{"compound": "orthorhombic Pb4CdTe5", "space_group": "No. 71", "method": "GFN1-xTB (tight binding)", "unit cell volume (Z = 2) [Å³]": 600.9}
{"compound": "orthorhombic CsRbPdH4", "space_group": "No. 47", "method": "r2SCAN+SOC", "unit cell volume (7 atoms) [Å³]": 158.5, "volume per atom [Å³]": 22.64}